{"formula": "NbVRh2In", "sg": "I4mm", "xc": "GGA-PBEsol", "conventional cell volume (Z = 2) [Å³]": 155.6}
{"formula": "Re3Fe", "sg": "P63/mmc", "xc": "HSE06", "remark": "doubtful", "conventional cell volume [Å³]": 111.8, "number of atoms in the cell": 8, "volume per atom [Å³]": 13.98}
{"formula": "AuCrF6", "sg": "R-3", "xc": "r²SCAN+U", "conventional cell volume (hexagonal axes, 24 atoms) [Å³]": 300.2}
{"formula": "Ba6NiZn", "sg": "P-31c", "xc": "BEEF-vdW", "conventional cell volume [Å³]": 832.6, "number of formula units Z": 2}
{"formula": "ThBeB", "sg": "P-6m2", "xc": "GGA-PBE", "conventional cell volume (3 atoms) [Å³]": 46.02}
{"formula": "CdHg2Se3", "sg": "Cmc21", "xc": "MACE-MPA-0+D3(BJ) (machine-learned potential)", "conventional cell volume (Z = 4) [Å³]": 707.0}
{"formula": "La2OS2", "sg": "Pnma", "xc": "GGA-PBEsol", "conventional cell volume [Å³]": 445.8, "number of atoms in the cell": 20}
{"formula": "Al2CoCu", "sg": "Pmc21", "xc": "GGA-PBEsol", "conventional cell volume (Z = 2) [Å³]": 98.61}
{"formula": "F6RbTa", "sg": "Fm-3m", "xc": "r²SCAN", "conventional cell volume (32 atoms) [Å³]": 840.7, "volume per atom [Å³]": 26.27}
{"formula": "AlGa4Sb5", "sg": "Imm2", "xc": "PET-MAD-S 1.6 (machine-learned potential)", "conventional cell volume (20 atoms) [Å³]": 580.8}
{"formula": "CuHfRhZn", "sg": "F-43m", "xc": "MACE-MPA-0 (machine-learned potential)", "conventional cell volume [Å³]": 245.1, "number of atoms in the cell": 16}
{"formula": "HfTiSe4", "sg": "Cmmm", "xc": "PET-MAD-S 1.6 (machine-learned potential)", "conventional cell volume [Å³]": 290.5, "number of atoms in the cell": 12, "volume per atom [Å³]": 24.21}
{"formula": "BLi2Pd3", "sg": "P4332", "xc": "AM05", "conventional cell volume (24 atoms) [Å³]": 304.6}
{"formula": "Li9Ta11N16", "sg": "R-3m", "xc": "r²SCAN", "conventional cell volume (hexagonal axes) [Å³]": 1041, "number of atoms in the cell": 108, "volume per atom [Å³]": 9.640}
{"formula": "Co4Pt3Ni", "sg": "Immm", "xc": "EAM (force field)", "conventional cell volume [Å³]": 196.9, "number of atoms in the cell": 16}
{"formula": "AlB2LaO6", "sg": "R-3", "xc": "r²SCAN+D3(BJ)-ATM", "conventional cell volume (hexagonal axes) [Å³]": 314.4, "number of atoms in the cell": 30, "volume per atom [Å³]": 10.48}
{"formula": "La4PSe2Te", "sg": "P2/m", "xc": "r²SCAN", "conventional cell volume [Å³]": 237.9, "number of formula units Z": 1, "volume per atom [Å³]": 29.74}
{"formula": "TaNb4C5", "sg": "R-3m", "xc": "GGA-PBE", "conventional cell volume (hexagonal axes, 30 atoms) [Å³]": 337.7, "volume per atom [Å³]": 11.26}
{"formula": "AlLaO6W", "sg": "P312", "xc": "GGA-PBEsol", "conventional cell volume [Å³]": 114.3, "number of formula units Z": 1}
{"formula": "IrMn4Mo", "sg": "F-43m", "xc": "r²SCAN", "conventional cell volume (Z = 4) [Å³]": 306.0, "volume per atom [Å³]": 12.75}
{"formula": "CuAl3As2Se2", "sg": "P-4m2", "xc": "r²SCAN", "conventional cell volume (Z = 1) [Å³]": 177.5}
{"formula": "HfO4Ti", "sg": "P21/m", "xc": "GGA-PBE", "conventional cell volume [Å³]": 142.4, "number of atoms in the cell": 12, "volume per atom [Å³]": 11.87}
{"formula": "Al2CuRh", "sg": "P4mm", "xc": "GGA-PBE", "conventional cell volume (4 atoms) [Å³]": 56.17}
{"formula": "FLuO3Se", "sg": "P21/m", "xc": "r²SCAN", "conventional cell volume [Å³]": 191.6, "number of atoms in the cell": 12}
{"formula": "CuPt", "sg": "P4/mmm", "xc": "SevenNet-l3i5 (machine-learned potential)", "conventional cell volume (Z = 3) [Å³]": 82.63}
{"formula": "GeNaO4Sc", "sg": "I-4", "xc": "GGA-PBEsol", "conventional cell volume [Å³]": 226.6, "number of formula units Z": 2}
{"formula": "C8H6Se2", "sg": "P21/c", "xc": "rVV10", "conventional cell volume (32 atoms) [Å³]": 384.7}
{"formula": "La5YAg4", "sg": "P4/mmm", "xc": "SevenNet-0 (machine-learned potential)", "conventional cell volume [Å³]": 297.0, "number of formula units Z": 1, "volume per atom [Å³]": 29.70}
{"formula": "Cd3HgSe4", "sg": "Pm", "xc": "GGA-PBEsol", "conventional cell volume [Å³]": 226.2, "number of atoms in the cell": 8, "volume per atom [Å³]": 28.28}
{"formula": "Cl6Cs2Ge", "sg": "Fm-3m", "xc": "GGA-PBEsol", "conventional cell volume [Å³]": 1066, "number of atoms in the cell": 36}
{"formula": "La6P5", "sg": "C2/m", "xc": "r²SCAN+rVV10", "conventional cell volume [Å³]": 651.0, "number of formula units Z": 2, "volume per atom [Å³]": 29.59}
{"formula": "Cs4SeTe", "sg": "R-3m", "xc": "GGA-PBEsol", "conventional cell volume (hexagonal axes, 18 atoms) [Å³]": 938.7}